Within PET-OMat-S (machine-learned potential), the Ni-Au-Cu-In compound NiAuCu2In2 [#187] is found to have a unit cell volume of 98.94 Å³ and a number of atoms in the cell of 6.